## C8H10CuN4O6 [P-1]
r2SCAN+rVV10 results
net spin moment: 0.03 μB per atom

## Al2 Co1 Fe1 [P4/mmm]
r²SCAN results
remark: metallic, and in good metals electrons carry most of the heat
B/G: 1.18
longitudinal speed of sound: 6.72 km s⁻¹
transverse sound velocity: 4.24 km s⁻¹
mean sound velocity v_m: 4.67 km s⁻¹
T_Debye: 611 K
minimum lattice thermal conductivity κ_min: 1.6 W m-1 K-1

## PrNi5 [P6/mmm], +0.8% biaxial strain in the (0001) plane
PBEsol results
ε_zz (z normal to the (0001) plane): -0.571 %

## Ga2 Na4 S5 [P2_1/c]
r²SCAN results
modulus of elasticity in shear: 18.4 GPa
Young's modulus E: 46.2 GPa
Poisson ratio: 0.26
density: 2.69 g cm⁻³
modulus of hydrostatic compression: 30.9 GPa
universal anisotropic index: 0.15

## magnesium metagermanate [Pbca]
r²SCAN results
bandgap pressure coefficient α_P: 33.7 meV/GPa
calculated derivative of the band gap with respect to ln V: -3.97 eV
calculated a_V (lowest direct gap): -3.97 eV
modulus of hydrostatic compression: 118 GPa
observed: MgGeO3 (ilmenite, R-3): bulk modulus 195 GPa (diamond-anvil powder XRD)

## magnesium indate [P4_122], holes
r2SCAN+SOC results
maximum S²σ/τ at 300 K: 20 ×10¹⁰ W/(m K² s)
maximum S²σ/τ at 600 K: 26 ×10¹⁰ W/(m K² s)
maximum S²σ/τ at 900 K: 26 ×10¹⁰ W/(m K² s)

## cubic perovskite RbHgF3 [Pm-3m], electrons
r2SCAN+SOC results
remark: The undoped crystal's own electrons and holes change the coefficient by 10 μV/K or more up to 10¹⁸ per cm³ at 900 K, and the second set's often at heavier doping and lower temperature too. Those values hang on the gap, and on giving electrons and holes the same relaxation time. r2SCAN usually makes a gap too narrow. HSE06 gives these bands a gap of 2.21 eV
S at carrier concentration 1e+18 cm⁻³ and T = 900 K: -465 uV/K
S at carrier concentration 1e+19 cm⁻³ and T = 900 K: -313 uV/K
S at carrier concentration 1e+20 cm⁻³ and T = 900 K: -136 uV/K

## F5 Fe4 O3 [Cmcm]
HSE06 results
ε_∞: 4.20
RI: 2.05
n_max − n_min: 0.513
reflectance in the transparent region below the gap: 0.118
electronic part of the polarisability (α_el): 16.6 Å³ per formula unit